YRuCu in Cmcm
functional: r2SCAN
ε2^inter(3 eV): 14
ε2^inter(5 eV): 7.7

BaGa₂Ge₂ in P3̄m1, #164
functional: r2SCAN
ε2^inter(0.5 eV): 8.5
ε2^inter(0.75 eV): 5.5
ε2^inter(1 eV): 12
ε2^inter(1.25 eV): 21
ε2^inter(1.5 eV): 17
ε2^inter(2 eV): 12

Hf₃Zr₃NbN₈ in R3̄m, #166
functional: r2SCAN
ε2^inter(0.5 eV): 59
ε2^inter(0.75 eV): 30
ε2^inter(1 eV): 14
ε2^inter(1.25 eV): 11
ε2^inter(1.5 eV): 5.5
ε2^inter(2 eV): 1.6

CaNi7O12 in Im-3
functional: r²SCAN+U
ε2^inter(3 eV): 7.9
ε2^inter(5 eV): 6.0

ScPd₆Sb₂ in C2/m, #12
functional: r2SCAN
ε2^inter(3 eV): 12
ε2^inter(5 eV): 7.8

Nb₃CSb in Cmcm, #63
functional: r2SCAN
ε2^inter(0.5 eV): 70
ε2^inter(0.75 eV): 52
ε2^inter(1 eV): 40
ε2^inter(1.25 eV): 34
ε2^inter(1.5 eV): 27
ε2^inter(2 eV): 20

MgZr₂Ta in Pmmm, #47
functional: r2SCAN
ε2^inter(3 eV): 14
ε2^inter(5 eV): 9.3

Ca₄IrSn in C2/c, #15
functional: r2SCAN
ε2^inter(0.5 eV): 30
ε2^inter(0.75 eV): 25
ε2^inter(1 eV): 16
ε2^inter(1.25 eV): 17
ε2^inter(1.5 eV): 17
ε2^inter(2 eV): 13